Computed values

- ZnAu2F8 [P21/c], Fe on Zn's site: r2SCAN with HSE06 band edges zero-phonon energy for hole capture at a centre of charge 0 2.26 eV, E_rel (h⁺ capture at q = 0) 0.36 eV, average phonon energy for hole capture in charge state 0 61 meV, lower limit on the Huang–Rhys factor for hole capture by a center of charge 0 5.9, classical barrier ΔEb for non-radiative hole capture in the 0 charge state 2.49 eV, peak photon energy emitted if hole capture by the 0 charge state is radiative 1.90 eV
- Cd2TeSe [P-4m2], V on Cd's site: r2SCAN+rVV10 with HSE06 band edges (remark: further charges may be stable) zero-phonon energy for hole capture at a centre of charge 0 0.91 eV, E_rel (h⁺ capture at q = 0) 0.29 eV, average phonon energy for hole capture in charge state 0 18 meV, lower limit on the Huang–Rhys factor for hole capture by a center of charge 0 15.9, classical barrier ΔEb for non-radiative hole capture in the 0 charge state 0.34 eV, peak photon energy emitted if hole capture by the 0 charge state is radiative 0.63 eV